DFT results

Compound, Space group, Method, Stiffness matrix element C44 [GPa], ν_VRH, Polycrystalline P-wave velocity [km/s], Polycrystalline transverse sound velocity [km/s], Elastic Debye temperature θD [K]
Sn3Pb2Si3, "P3m1, #156", HSE06, 26.63, 0.240, 3.967, 2.321, 245.8